Calculated properties

With DFT (r2SCAN), we obtain for PdBa₂O₃ [Immm] a formation energy of -2.20 eV per atom.
Calculations on neutral V_{Ag} (site 4 of 6) in In₄Ag₁₅Sb [P4/mmm] (40-atom cell, μi = μi(pure element)) with WC (remark: doubtful: it includes the strain energy of another functional's geometry) yield a formation energy of 1.00 eV.